Simulation summary

We ran PBEsol on RbKPb₂P₂ (P3m1) and found that its lowest optical phonon at the zone centre (negative if imaginary) is 28.43 cm⁻¹.
We ran r2SCAN+rVV10 on C₂H₆MgO₆ (Pbca) and found that its bulk modulus is 44 GPa.
We ran r2SCAN on the Mössbauer hyperfine parameters of 119Sn in Sc₃NiSn₂ (Pnma) and found that its mean isomer shift against CaSnO3 or SnO2 is 1.71 mm/s.
We ran LAK on TaNi₆Cd (P4/mmm) (under biaxial strain of -2% in the (001) plane) and found that its density of states within about 0.2 eV of the Fermi level is 0.874 states/eV per atom, its energy relative to the unstrained cell is 6.618 meV/atom and its mean in-plane stress, positive in tension is -4.176 GPa.
When Pt3SnBi2 (Cmcm) is calculated with r2SCAN (remark: metallic, and in good metals electrons carry most of the heat), the bulk over shear modulus is 3.56, the longitudinal sound speed is 3.47 km/s, the transverse sound speed is 1.57 km/s, the mean sound speed is 1.77 km/s, the Debye temperature is 188 K and the minimum lattice thermal conductivity is 0.47 W/(m K).
When Rh₂FeGa (Fm3̄m) (double counting: fixed, bands: r2scan, kelvin: 600) is calculated with r2SCAN+DMFT at 600 K with a fixed double counting, the magnetic ions' share of the states at the poorer edge of the gap by DMFT, taken as 0 if there is no gap or a wide band sets it is 0.00 %.
We ran r2SCAN+U on NaCa₃MgFeSi₄O₁₄ (P1) and found that its mean spins with what they induce (Fe) is 5 μB.
When Rb₂OsF₆ (I4/mmm) is calculated with HSE06, the theoretical band gap is 2.34 eV.
When In₂GeS₄ (Pnma) (at T = 600 K) is calculated with r2SCAN, the median speed (heat carriers along the worst direction) is 1.4 km/s and the median lifetime (heat carriers along the worst direction) is 14 ps.
We ran r2SCAN+U on BaMoF₆ (R3̄) (remark: has imaginary modes) and found that its most imaginary phonon frequency is -53 cm-1, its highest phonon frequency is 654 cm-1 and its highest longitudinal phonon frequency at gamma is 654 cm-1.
When Dy2CdTe4 (Fd-3m) is calculated with HSE06 (remark: 4f levels left out), the theoretical least direct gap is 0.59 eV.
When Hf₃Ge₂P (Immm) is calculated with r2SCAN, the permittivity at 633 nm (ε1) is 9.8 and the permittivity at 633 nm (ε2) is 17.
We ran HSE06 on Cs₂NiAuBr₆ (I4/mmm) and found that its theoretical band gap is 1.00 eV.
We ran PET-OMAD-S (machine-learned potential) on ScNbW4 (F-43m) and found that its volume is 17.5 Å³/atom.
When CaY₂Mg₅ (I4/mmm) is calculated with r2SCAN, the log moment slope with log volume is 0.89.
When As on the Sc site (As_Sc) in xenotime-type ScAsO₄ is calculated with r2SCAN with HSE06 band edges (remark: further charges may be stable), the emission width at 300 K (electron capture at charge +1) is 0.62 eV.